Sc4Sb3Te (Cmmm)
functional: r2SCAN+rVV10
cell volume V: 402.1 Å³
number of formula units Z: 2
volume per atom: 25.13 Å³

B4NPSb2 (R3m)
functional: PET-OMat-S (machine-learned potential)
unit cell volume (hexagonal axes, Z = 3): 329.5 Å³
volume per atom: 13.73 Å³

MnCo2Cu2Be2Ga (P4/mmm)
functional: DFT-r2SCAN
unit cell volume: 86.72 Å³
number of formula units Z: 1

Rb2CsAsO4 (I-42m)
functional: DFT-r2SCAN
unit cell volume (16 atoms): 353.0 Å³

ReSr3H7 (P6_3/mmc)
functional: DFT-r2SCAN
unit cell volume: 338.8 Å³
number of formula units Z: 2

HgSr (Pm-3m)
functional: DFT (LDA)
volume of the conventional unit cell (2 atoms): 57.68 Å³
volume per atom: 28.84 Å³

LaTeO (Cmce)
functional: SevenNet-l3i5 (machine-learned potential)
cell volume V: 569.1 Å³
number of formula units Z: 8

Ca4PSbO (I4mm)
functional: DFT-PBEsol
unit-cell volume: 326.6 Å³
number of formula units Z: 2

YLaSeS (Cm)
functional: BEEF-vdW
unit-cell volume: 199.8 Å³
number of formula units Z: 2

Ti3Ga2N2 (P63/mmc)
functional: DFT-r2SCAN
cell volume V: 179.9 Å³
number of formula units Z: 2

YRu2Si2 (Fmmm)
functional: DFT-r2SCAN
unit-cell volume (20 atoms): 330.8 Å³

Cu2ZrP2 (P-3m1)
functional: r2SCAN+rVV10
unit cell volume (5 atoms): 76.35 Å³

Li5(O2)F3 (P-1)
functional: DFT-r2SCAN
cell volume V (10 atoms): 82.70 Å³
volume per atom: 8.270 Å³

AgScTe2 (P-42_1m)
functional: MS-B86bl
cell volume: 214.6 Å³
number of formula units Z: 2

YPtCrO5 (P212121)
functional: r2SCAN+U
unit cell volume (32 atoms): 349.4 Å³
volume per atom: 10.92 Å³

CoUP2 (P4/nmm)
functional: DFT-r2SCAN
remark: doubtful
cell volume (Z = 2): 128.7 Å³

Sn4LiTe7 (P-3m1)
functional: r2SCAN+rVV10
unit-cell volume (12 atoms): 363.8 Å³

B2Al2P3Sb (Cm)
functional: r2SCANh
unit cell volume: 279.9 Å³
number of formula units Z: 2
volume per atom: 17.49 Å³

C12H4F4Cl2Se2 (P-1)
functional: PET-MAD-S 1.6+D3(BJ) (machine-learned potential)
cell volume (Z = 1): 321.4 Å³
volume per atom: 13.39 Å³

Zn2NaCsP2 (P4mm)
functional: DFT-PBEsol
volume of the conventional unit cell: 141.5 Å³
number of formula units Z: 1
volume per atom: 23.59 Å³

Rb2I2BrCl3 (R3m)
functional: SG4
conventional cell volume (hexagonal axes): 835.6 Å³
number of formula units Z: 3
volume per atom: 34.82 Å³

Be2SnSiAs4 (C2)
functional: r2SCAN+rVV10
volume of the unit cell (32 atoms): 650.6 Å³
volume per atom: 20.33 Å³

ZnMoF6 (R-3)
functional: DFT-r2SCAN
volume of the conventional unit cell (hexagonal axes): 315.2 Å³
number of formula units Z: 3
volume per atom: 13.13 Å³

MgLaCsSe3 (Cmcm)
functional: r2SCAN+rVV10
unit cell volume (24 atoms): 806.2 Å³

Y2Sc2AlIn3N8 (P2)
functional: DFT-PBE
cell volume: 202.3 Å³
number of formula units Z: 1
volume per atom: 12.64 Å³

SnSSe (P2/m)
functional: optB88-vdW
volume of the conventional unit cell (Z = 2): 153.0 Å³

In5AlCu2P4S4 (I-42m)
functional: DFT-HSE06
conventional cell volume: 730.5 Å³
number of atoms in the cell: 32

RhK3As (P4/nmm)
functional: DFT-r2SCAN
cell volume (10 atoms): 436.8 Å³
volume per atom: 43.68 Å³

Ba4CdRu3O12 (C2/m)
functional: DFT-r2SCAN
volume of the conventional unit cell (Z = 2): 582.8 Å³

Sc4ZrCu (P4/mmm)
functional: vdW-DF2
conventional cell volume (6 atoms): 136.2 Å³

AlGaIn2N4 (P-42m)
functional: DFT (LDA)
unit cell volume: 102.1 Å³
number of formula units Z: 1
volume per atom: 12.77 Å³

Pt8Mo (I4/mmm)
functional: DFT-HSE06
conventional cell volume (18 atoms): 271.4 Å³